DFT results

crystal & symmetry & system & method & result \\
\hline
Mo₂SbS₂ & P2₁/m, no. 11 & Mössbauer hyperfine parameters of 121Sb & DFT-r2SCAN & Sb Mössbauer isomer shift with respect to InSb -0.01 mm/s; Sb quadrupole coupling constant -14.86 mm/s; electric field gradient V_zz at Sb 33.9 ×10²¹ V/m²; EFG asymmetry parameter η at the Sb site 0.32 \\
KSbCl₆ & C2/c, no. 15 & Mössbauer hyperfine parameters of 121Sb & r²SCAN+rVV10 & Sb Mössbauer isomer shift with respect to InSb 4.71 mm/s; Sb quadrupole coupling constant 1.26 mm/s; electric field gradient V_zz at Sb -2.87 ×10²¹ V/m²; EFG asymmetry parameter η at the Sb site 0.46 \\
AlSb & F-43m & 121Sb Mössbauer spectrum & r²SCAN+rVV10 & Sb Mössbauer isomer shift with respect to InSb 1.46 mm/s; Sb quadrupole coupling constant 0.00 mm/s \\
Ag₂GaSbS₄ & Pmn2₁, no. 31 & Mössbauer hyperfine parameters of 121Sb & DFT-r2SCAN & Sb Mössbauer isomer shift with respect to InSb -5.70 mm/s; Sb quadrupole coupling constant 7.56 mm/s; electric field gradient V_zz at Sb -17.3 ×10²¹ V/m²; EFG asymmetry parameter η at the Sb site 0.15 \\
Au₂Sn₂Sb & Cc, no. 9 & Mössbauer hyperfine parameters of 121Sb & r²SCAN+rVV10 & Sb Mössbauer isomer shift with respect to InSb -2.18 mm/s; Sb quadrupole coupling constant 3.77 mm/s; electric field gradient V_zz at Sb -8.59 ×10²¹ V/m²; EFG asymmetry parameter η at the Sb site 0.72 \\
Hf2GeSb & R3m & 121Sb Mössbauer spectrum & DFT-r2SCAN & Sb Mössbauer isomer shift with respect to InSb 1.61 mm/s; Sb quadrupole coupling constant -0.92 mm/s; electric field gradient V_zz at Sb 2.10 ×10²¹ V/m²; EFG asymmetry parameter η at the Sb site 0.00 \\
HfSb & P63/mmc & 121Sb Mössbauer spectrum & DFT-r2SCAN & Sb Mössbauer isomer shift with respect to InSb 1.92 mm/s; Sb quadrupole coupling constant -0.85 mm/s; electric field gradient V_zz at Sb 1.95 ×10²¹ V/m²; EFG asymmetry parameter η at the Sb site 0.00 \\
HgGeSb₂ & I4̄2d, no. 122 & Mössbauer hyperfine parameters of 121Sb & r²SCAN+rVV10 & Sb Mössbauer isomer shift with respect to InSb -0.50 mm/s; Sb quadrupole coupling constant 9.01 mm/s; electric field gradient V_zz at Sb -20.6 ×10²¹ V/m²; EFG asymmetry parameter η at the Sb site 0.72 \\
K₃Mg₂SbO₆ & C2/m, no. 12 & Mössbauer hyperfine parameters of 121Sb & DFT-r2SCAN & Sb Mössbauer isomer shift with respect to InSb 7.55 mm/s; Sb quadrupole coupling constant -1.63 mm/s; electric field gradient V_zz at Sb 3.71 ×10²¹ V/m²; EFG asymmetry parameter η at the Sb site 0.05 \\
Pd₈ZnSb₂ & C2/m, no. 12 & Mössbauer hyperfine parameters of 121Sb & DFT-r2SCAN & Sb Mössbauer isomer shift with respect to InSb 1.56 mm/s; Sb quadrupole coupling constant -2.89 mm/s; electric field gradient V_zz at Sb 6.60 ×10²¹ V/m²; EFG asymmetry parameter η at the Sb site 0.36 \\
VFeSb & F-43m & 121Sb Mössbauer spectrum & DFT-r2SCAN & Sb Mössbauer isomer shift with respect to InSb 2.99 mm/s; Sb quadrupole coupling constant 0.00 mm/s \\
Sn3Sb & C222 & 121Sb Mössbauer spectrum & r²SCAN+rVV10 & Sb Mössbauer isomer shift with respect to InSb -2.42 mm/s; Sb quadrupole coupling constant -3.72 mm/s; electric field gradient V_zz at Sb 8.48 ×10²¹ V/m²; EFG asymmetry parameter η at the Sb site 0.13 \\
Zr₅Sb₃Se & P6₃/mcm, no. 193 & Mössbauer hyperfine parameters of 121Sb & DFT-r2SCAN & Sb Mössbauer isomer shift with respect to InSb 1.90 mm/s; Sb quadrupole coupling constant -5.47 mm/s; electric field gradient V_zz at Sb 12.5 ×10²¹ V/m²; EFG asymmetry parameter η at the Sb site 0.19 \\
Sc₆Sb₂P & P6̄2m, no. 189 & Mössbauer hyperfine parameters of 121Sb & DFT-r2SCAN & Sb Mössbauer isomer shift with respect to InSb 1.96 mm/s; Sb quadrupole coupling constant 0.46 mm/s; electric field gradient V_zz at Sb -1.04 ×10²¹ V/m²; EFG asymmetry parameter η at the Sb site 0.28 \\
La₆SbAs₂Se₃ & C2/m, no. 12 & Mössbauer hyperfine parameters of 121Sb & r²SCAN+rVV10 & Sb Mössbauer isomer shift with respect to InSb 1.15 mm/s; Sb quadrupole coupling constant -0.68 mm/s; electric field gradient V_zz at Sb 1.56 ×10²¹ V/m²; EFG asymmetry parameter η at the Sb site 0.24 \\